Computed values

When H$_{3}$GaNF$_{3}$ (No. 39) is calculated with GLLB-SC, the calculated smallest valence-to-conduction band gap at the same k-point is 9.082 eV. When Nd on Sr's site in Sr2NdTaO6 (P21/c) (in the growth that favours it most) is calculated with r²SCAN with HSE06 band edges (remark: further charges may be stable), the defect formation energy at the valence band maximum (q = +1) is -3.83 eV and the defect formation energy at the valence band maximum (q = 0) is 1.08 eV.